DFT results

With DFT-r2SCAN, we obtain for trigonal Ge4Ni4Pt3 (space group P3m1, no. 156) a mean atomic volume of 14.2 A^3/atom. Calculations on a-Ga–Se–S (12 at.% Ga, 53 at.% Se and 35 at.% S) with r²SCAN with HSE06's shift (remark: a learned potential made the glass) yield a refractive index n at λ = 1550 nm of 2.544. Calculations on B2 RuZr with DFT-r2SCAN yield a cohesive energy of 6.71 eV/atom. Calculations on monoclinic C48H26S2 (space group C2, no. 5) with r²SCAN+rVV10 yield a Vzz(S) of 17.0 ×10²¹ V/m², an electric field gradient asymmetry η at the sulfur nucleus of 0.63, a modulus of the sulfur nuclear quadrupole coupling e²Qq/h of 28.5 MHz and a highest zero-field quadrupole resonance frequency of the S nuclei of 15.2 MHz.